r²SCAN gives TiBaS3 in #36 a hull distance of 0.0 meV per atom, an atomisation energy per atom of 5.06 eV atom⁻¹ and a ρ of 3.99 g cm⁻³.

Experiment gives CdSiP2 (I-42d) a density of 4 g/cm³ (chalcopyrite). r²SCAN gives CdSiP2 in I-42d a hull distance of 0.0 meV per atom, an atomisation energy per atom of 3.42 eV atom⁻¹ and a ρ of 3.96 g cm⁻³.

r²SCAN predicts that Li2AgHgF6 in P1 has a hull distance of 58 meV per atom, an atomisation energy per atom of 3.27 eV atom⁻¹, a ρ of 5.71 g cm⁻³ and a formation energy per atom including spin-orbit coupling of -2.091 eV atom⁻¹.

r2SCAN+rVV10 predicts that UTlLiSe3 in #63 has a hull distance of 16 meV per atom, an atomisation energy per atom of 4.26 eV atom⁻¹, a ρ of 7.12 g cm⁻³ and a formation energy per atom including spin-orbit coupling of -1.223 eV atom⁻¹.

r²SCAN gives Bi3PbO7 in #20 a hull distance of 61 meV per atom, an atomisation energy per atom of 3.79 eV atom⁻¹, a ρ of 9.34 g cm⁻³ and a formation energy per atom including spin-orbit coupling of -0.946 eV atom⁻¹.

r2SCAN+rVV10 predicts that H5O9AgS2 in #14 has a hull distance of 1 meV per atom, an atomisation energy per atom of 3.92 eV atom⁻¹ and a ρ of 3.09 g cm⁻³.

r²SCAN predicts that Lu2SrK7B15O30 in #155 has a hull distance of 0.0 meV per atom, an atomisation energy per atom of 6.27 eV atom⁻¹ and a ρ of 2.99 g cm⁻³.

r²SCAN predicts that V2Pt3S8 in #55 has a hull distance of 50 meV per atom, an atomisation energy per atom of 4.56 eV atom⁻¹, a ρ of 6.26 g cm⁻³ and a formation energy per atom including spin-orbit coupling of -0.713 eV atom⁻¹.

r2SCAN+U+rVV10 predicts that MnCa5Br12 in #12 has a hull distance of 8 meV per atom and a ρ of 3.58 g cm⁻³.

r2SCAN+rVV10 predicts that ZrInBr5 in #15 has a hull distance of 84 meV per atom, an atomisation energy per atom of 3.57 eV atom⁻¹ and a ρ of 4.46 g cm⁻³.

r2SCAN+U+rVV10 gives FeMnTlCl6 in #149 a hull distance of 24 meV per atom, a ρ of 3.59 g cm⁻³ and a formation energy per atom including spin-orbit coupling of -1.245 eV atom⁻¹.

r²SCAN gives Tl2F3 in #12 a hull distance of 59 meV per atom, an atomisation energy per atom of 3.28 eV atom⁻¹, a ρ of 7.80 g cm⁻³ and a formation energy per atom including spin-orbit coupling of -1.864 eV atom⁻¹.

r²SCAN gives ScCuBi2S5 in #36 a hull distance of 21 meV per atom, an atomisation energy per atom of 3.91 eV atom⁻¹, a ρ of 5.52 g cm⁻³ and a formation energy per atom including spin-orbit coupling of -0.820 eV atom⁻¹.

Experimentally, TaBr5 (orthorhombic, Pbam) has a density of 4.99 g/cm³ and a formation enthalpy of -598.3 kJ/mol (298 K). r2SCAN+rVV10 gives TaBr5 in C2/m a hull distance of 0.0 meV per atom, an atomisation energy per atom of 3.67 eV atom⁻¹, a ρ of 5.22 g cm⁻³ and a formation energy per atom including spin-orbit coupling of -1.047 eV atom⁻¹.

r2SCAN+U gives SnNiLa2O6 in #14 a hull distance of 4 meV per atom, a ρ of 7.07 g cm⁻³ and a formation energy per atom including spin-orbit coupling of -2.783 eV atom⁻¹.

r2SCAN+rVV10 gives Na3InSb2 in P21/c a hull distance of 0.0 meV per atom, an atomisation energy per atom of 2.45 eV atom⁻¹, a ρ of 4.21 g cm⁻³ and a formation energy per atom including spin-orbit coupling of -0.515 eV atom⁻¹.

r²SCAN predicts that Cs2KLaF6 in P21/c has a hull distance of 20 meV per atom, an atomisation energy per atom of 4.68 eV atom⁻¹ and a ρ of 4.08 g cm⁻³.

r2SCAN+rVV10 predicts that C7H4CdN4O3 in P21/c has a hull distance of 161 meV per atom, an atomisation energy per atom of 5.23 eV atom⁻¹ and a ρ of 2.57 g cm⁻³.

r²SCAN predicts that VAg5S4Cl2 in #38 has a hull distance of 10 meV per atom, an atomisation energy per atom of 3.32 eV atom⁻¹ and a ρ of 5.04 g cm⁻³.

r2SCAN+U predicts that KCo4(PO4)3 in Pnnm has a hull distance of 2 meV per atom and a ρ of 3.78 g cm⁻³.

r2SCAN+rVV10 predicts that SrN2H6I2 in #12 has a hull distance of 0.0 meV per atom, an atomisation energy per atom of 3.43 eV atom⁻¹, a ρ of 2.89 g cm⁻³ and a formation energy per atom including spin-orbit coupling of -0.834 eV atom⁻¹.

r2SCAN+rVV10 gives Ge3As2P in #12 a hull distance of 3 meV per atom, an atomisation energy per atom of 3.68 eV atom⁻¹ and a ρ of 4.80 g cm⁻³.

r2SCAN+U predicts that Rb3Cd2NiF9 in P-3m1 has a hull distance of 0.0 meV per atom and a ρ of 4.97 g cm⁻³.

r²SCAN predicts that BeZn3S4 in #121 has a hull distance of 12 meV per atom, an atomisation energy per atom of 3.53 eV atom⁻¹ and a ρ of 3.81 g cm⁻³.

r2SCAN+rVV10 gives Sr3AsBrCl2 in P4/mmm a hull distance of 22 meV per atom, an atomisation energy per atom of 4.15 eV atom⁻¹ and a ρ of 3.56 g cm⁻³.

As measured, BaPt(CN)4·4H2O (C2/c) has a density of 3.09 g/cm³ (single crystal). r2SCAN+rVV10 gives BaPt(CN)4·4H2O in #15 a hull distance of 151 meV per atom, an atomisation energy per atom of 4.74 eV atom⁻¹, a ρ of 3.34 g cm⁻³ and a formation energy per atom including spin-orbit coupling of -0.716 eV atom⁻¹.

r²SCAN gives Na2FrF3 in #139 a hull distance of 31 meV per atom, a ρ of 5.08 g cm⁻³ and a formation energy per atom including spin-orbit coupling of -2.857 eV atom⁻¹.

Measurements on MnKF3 (perovskite, Pm-3m) find a density of 3.395 g/cm³ (pycnometry). r2SCAN+U gives tetragonal perovskite MnKF3 in #140 a hull distance of 0.0 meV per atom and a ρ of 3.42 g cm⁻³.

r²SCAN predicts that Cu2CeSr2S5 in #12 has a hull distance of 0.0 meV per atom, an atomisation energy per atom of 4.74 eV atom⁻¹ and a ρ of 4.57 g cm⁻³.

r²SCAN gives 6H-Ir2ZnBa3O9 a hull distance of 9 meV per atom, an atomisation energy per atom of 5.10 eV atom⁻¹, a ρ of 8.16 g cm⁻³ and a formation energy per atom including spin-orbit coupling of -1.945 eV atom⁻¹.

r²SCAN gives K3RhO4 in P-1 a hull distance of 0.0 meV per atom, an atomisation energy per atom of 3.71 eV atom⁻¹ and a ρ of 3.47 g cm⁻³.

r2SCAN+rVV10 gives Ca3PI3 in #11 a hull distance of 10 meV per atom, an atomisation energy per atom of 3.83 eV atom⁻¹, a ρ of 3.79 g cm⁻³ and a formation energy per atom including spin-orbit coupling of -1.735 eV atom⁻¹.